{"compound": "PbCoRuO₆ (112̄0)", "space_group": "P312", "system": "5.0 Å film", "method": "CHGNet 0.3.0 (machine-learned potential)", "surface energy per unit area [J m-2]": 0.3}